ZnTi₆Sb [No. 187] / DFT-r2SCAN / 5p orbital population per Sb atom (occupied states) 3.8 / occupied Sb 5p band centre relative to E_F -4.36 eV
RuOCl2 [Immm] / r2SCAN+rVV10 / c_V(298 K) 0.442 J/(g K)
Mg4Pt2AlSi [P-6m2] / DFT-r2SCAN / spectral reflectance R(λ) at 450 nm 45 % / spectral reflectance R(λ) at 550 nm 53 % / spectral reflectance R(λ) at 633 nm 50 % / spectral reflectance R(λ) at 650 nm 49 %
HgLi₂SiSSe₃ [No. 8] / DFT-PBEsol / average electron effective mass 0.18 mₑ
calcium chromite [No. 62], (001) face, O-terminated, with CaO beneath / r2SCAN+U / E_surf 1.83 J/m^2
AlGaH₄S₂BrCl₅ [No. 1], gap: G0W0 / the Bethe-Salpeter equation (on r2SCAN's bands) / E_b^BSE (lowest singlet exciton) 1.472 eV / splitting between the lowest singlet and the lowest bright exciton 402 meV / offset above S_1 of the lowest singlet exciton that is not optically dark 0.000 meV / first bright exciton's total oscillator strength 0.68 per nm³ / first bright exciton's oscillator strength in its most strongly absorbed polarisation 2.0 per nm³ / E(S_1) − E(T_1) 366.2 meV
YSc2Mg [P4mm] / DFT-r2SCAN / worst-axis resistivity scaling figure of merit ρ_0 × λ 39.4 ×10⁻¹⁶ Ω m² / transport spin polarisation 25 %
Pt₃NiMg₄ [No. 139], (101) face, terminated by half a layer of Ni, with Mg beneath / DFT-r2SCAN / E_surf 1.48 J/m^2